formula & space group & functional & result \\
\hline
CdHg$_4$Se$_4$Te & No. 44 & GGA-PBEsol & unit cell volume 599.5 Å³; number of formula units Z 2 \\
(C2H6)(S12) & R-3m & r2SCAN+rVV10 & volume of the conventional unit cell (hexagonal axes) 1147 Å³; number of atoms in the cell 60; volume per atom 19.12 Å³ \\
As$_2$CaO$_7$Sr & No. 2 & r2SCAN meta-GGA & unit-cell volume 308.9 Å³; number of formula units Z 2; volume per atom 14.04 Å³ \\
B$_7$Gd$_2$Ir$_{11}$ & No. 6 & r2SCAN meta-GGA & volume of the unit cell (Z = 1) 256.2 Å³; volume per atom 12.81 Å³ \\
AlMoV$_2$ & No. 131 & PET-OMAD-S (machine-learned potential) & cell volume V (Z = 2) 111.3 Å³ \\
Sc2MnRh9 & P4/mmm & r2SCAN meta-GGA & unit-cell volume (Z = 1) 173.4 Å³ \\
Cl$_2$F$_4$NaSb & No. 2 & r2SCAN+rVV10 & volume of the conventional unit cell 163.1 Å³; number of atoms in the cell 8; volume per atom 20.39 Å³ \\
TaV3Se8 & P-6m2 & r2SCAN+rVV10 & unit-cell volume 251.6 Å³; number of atoms in the cell 12 \\